Simulation summary

Sr2Ag3AuSb4 (space group P-4m2)
functional: r2SCAN+rVV10
density of states at the Fermi energy: 0.26 per eV per atom